DFT results

tetragonal KF·2H$_2$O [P4mm]
functional: r2SCAN+rVV10
total magnetization per formula unit: 0.00 μ_B

hexagonal Ni$_2$Ga [P6$_3$/mmc]
functional: r2SCAN
total magnetization per formula unit: 0.00 μ_B